DFT results

1. Ca3Ni2O7 [No. 36]: r2SCAN+U vibrational entropy (50 K) 10 J/(mol K), vibrational entropy (100 K) 47 J/(mol K), vibrational entropy (200 K) 145 J/(mol K), vibrational entropy (298 K) 232 J/(mol K), vibrational entropy (600 K) 416 J/(mol K), vibrational entropy (1000 K) 564 J/(mol K)